DFT-r2SCAN run on MgNiGe2 [Cmcm] finished: average partial charge on magnesium by Bader partitioning = 1.61 e, average partial charge on nickel by Bader partitioning = -0.75 e, average partial charge on germanium by Bader partitioning = -0.43 e
DFT-r2SCAN run on Ca3Pd2As4 [C2/m] finished: average partial charge on calcium by Bader partitioning = 1.45 e, average partial charge on palladium by Bader partitioning = -0.68 e, average partial charge on arsenic by Bader partitioning = -0.74 e
DFT-r2SCAN run on Mg8RuIn2 [Immm] finished: average partial charge on magnesium by Bader partitioning = 1.40 e, average partial charge on ruthenium by Bader partitioning = -5.71 e, average partial charge on indium by Bader partitioning = -2.76 e
DFT-r2SCAN run on AuIrS2 [P63/mmc] finished: average partial charge on gold by Bader partitioning = 0.15 e, average partial charge on iridium by Bader partitioning = 0.62 e, average partial charge on sulfur by Bader partitioning = -0.39 e
DFT-r2SCAN run on ZrFe4P2 [P42/mnm] finished: average partial charge on zirconium by Bader partitioning = 1.70 e, average partial charge on iron by Bader partitioning = 0.22 e, average partial charge on phosphorus by Bader partitioning = -1.29 e
DFT-r2SCAN run on HfPdCuSi2 [I-4m2] finished: average partial charge on hafnium by Bader partitioning = 1.68 e, average partial charge on palladium by Bader partitioning = -0.98 e, average partial charge on copper by Bader partitioning = -0.09 e, average partial charge on silicon by Bader partitioning = -0.30 e
r2SCAN+rVV10 run on LaSn3Se6 [P21/m] finished: average partial charge on lanthanum by Bader partitioning = 1.82 e, average partial charge on tin by Bader partitioning = 1.11 e, average partial charge on selenium by Bader partitioning = -0.86 e
DFT-r2SCAN run on Sr2Zn2Ga3 [C2/m] finished: average partial charge on strontium by Bader partitioning = 1.35 e, average partial charge on zinc by Bader partitioning = -0.49 e, average partial charge on gallium by Bader partitioning = -0.58 e
r2SCAN+U run on MnTaO4 [P2/c] finished: average partial charge on manganese by Bader partitioning = 1.91 e, average partial charge on tantalum by Bader partitioning = 3.02 e, average partial charge on oxygen by Bader partitioning = -1.23 e
DFT-r2SCAN run on La2Cu2AsO2Se [P4mm] finished: average partial charge on lanthanum by Bader partitioning = 2.02 e, average partial charge on copper by Bader partitioning = 0.28 e, average partial charge on arsenic by Bader partitioning = -0.87 e, average partial charge on oxygen by Bader partitioning = -1.34 e, average partial charge on selenium by Bader partitioning = -1.04 e
DFT-r2SCAN run on AgZr(BO3)2 [C2/c] finished: average partial charge on silver by Bader partitioning = 1.06 e, average partial charge on zirconium by Bader partitioning = 2.76 e, average partial charge on boron by Bader partitioning = 2.42 e, average partial charge on oxygen by Bader partitioning = -1.44 e
DFT-r2SCAN run on Sc3IrGa2AlGe2 [Amm2] finished: average partial charge on scandium by Bader partitioning = 1.54 e, average partial charge on iridium by Bader partitioning = -2.71 e, average partial charge on gallium by Bader partitioning = 0.03 e, average partial charge on aluminum by Bader partitioning = 1.73 e, average partial charge on germanium by Bader partitioning = -1.85 e
r2SCAN+rVV10 run on La5Al2Se2 [Cmce] finished: average partial charge on lanthanum by Bader partitioning = 1.17 e, average partial charge on aluminum by Bader partitioning = -1.43 e, average partial charge on selenium by Bader partitioning = -1.50 e
r2SCAN+U run on TiTaVO6 [P42nm] finished: average partial charge on titanium by Bader partitioning = 2.43 e, average partial charge on tantalum by Bader partitioning = 3.05 e, average partial charge on vanadium by Bader partitioning = 2.01 e, average partial charge on oxygen by Bader partitioning = -1.25 e
DFT-r2SCAN run on Y3MgRh2 [P4/mmm] finished: average partial charge on yttrium by Bader partitioning = 1.47 e, average partial charge on magnesium by Bader partitioning = -0.44 e, average partial charge on rhodium by Bader partitioning = -1.99 e
DFT-r2SCAN run on CrMn2Ni [P4/mmm] finished: average partial charge on chromium by Bader partitioning = 0.20 e, average partial charge on manganese by Bader partitioning = 0.24 e, average partial charge on nickel by Bader partitioning = -0.68 e